Formula & Symmetry & System & Functional & Surface energy [J/m²] \\
\hline
NiHf2Si2(100) & No. 127 & 12.3 Å thick film & DFT (PBEsol) & 2.3 \\
Ta2Sn3S4(0001) & No. 166 & - & vdW-DF3-opt2 & 0.5 \\